Computed values

[HSEsol] CsBi4Te6 [C2/m]: energy of formation = -0.41 eV/atom
[DD-r²SCANH] VNbO5 [C2], neutral vanadium on the niobium site, calculated in a cell of 28 atoms: calculated widest gap near the Fermi level = 3.361 eV, calculated gap between filled and empty levels = 3.361 eV